r2SCAN+rVV10 run on C8H8AgF3N4O3S (P-1) finished: avg. Bader charge (Ag) = 0.67 e, avg. Bader charge (C) = 0.68 e, avg. Bader charge (O) = -1.39 e, avg. Bader charge (N) = -1.06 e, avg. Bader charge (H) = 0.10 e, avg. Bader charge (S) = 3.52 e
r2SCAN+U run on SnV(PO4)2 (P2_1/m) finished: avg. Bader charge (Sn) = 2.67 e, avg. Bader charge (V) = 1.62 e, avg. Bader charge (P) = 3.87 e, avg. Bader charge (O) = -1.50 e
r2SCAN+rVV10 run on Ba3Al2P4 (Pnma) finished: avg. Bader charge (Ba) = 1.35 e, avg. Bader charge (Al) = 2.13 e, avg. Bader charge (P) = -2.08 e
r²SCAN run on TiTaRhPt (I-4m2) finished: avg. Bader charge (Ti) = 1.40 e, avg. Bader charge (Ta) = 1.24 e, avg. Bader charge (Rh) = -1.09 e, avg. Bader charge (Pt) = -1.55 e
r²SCAN run on PrCdAsO (P4/nmm) finished: avg. Bader charge (Pr) = 2.10 e, avg. Bader charge (Cd) = 0.42 e, avg. Bader charge (As) = -1.12 e, avg. Bader charge (O) = -1.40 e
r2SCAN+U run on Ba2YCr3O8 (P4/mmm) finished: avg. Bader charge (Ba) = 1.55 e, avg. Bader charge (Y) = 2.23 e, avg. Bader charge (Cr) = 1.80 e, avg. Bader charge (O) = -1.34 e
r²SCAN run on BaTa2O3(PO4)2 (R-3m) finished: avg. Bader charge (Ba) = 1.72 e, avg. Bader charge (Ta) = 3.13 e, avg. Bader charge (P) = 3.89 e, avg. Bader charge (O) = -1.43 e
r2SCAN+U run on CoMnTeO6 (P4_2nm) finished: avg. Bader charge (Co) = 1.51 e, avg. Bader charge (Mn) = 2.05 e, avg. Bader charge (Te) = 3.42 e, avg. Bader charge (O) = -1.16 e